Computed values

Compound  Space group  Theory  Result
Bi2GeO5  Cmc21  r²SCAN  a-axis hole mass m_h,a 0.89 m_e; hole effective mass along the c axis 5.5 m_e; m_h* (∥ b) 5.9 m_e
AgGaO(SO4)  C2/c  r²SCAN  m_h* (∥ b) 2.8 m_e; hole effective mass at 7° from [10−1] 6.6 m_e; hole effective mass at 5° from [101] 12 m_e
Hg2C2S3I4  P21/c  r2SCAN+rVV10  hole effective mass at 5° from the a axis 5.2 m_e; m_h* (∥ b) 6.3 m_e; hole effective mass at 5° from the normal to the ab plane 29 m_e
Cs2AgF8  C2/m  r²SCAN  m_h* (∥ b) 1.6 m_e; hole effective mass along the c axis 2.8 m_e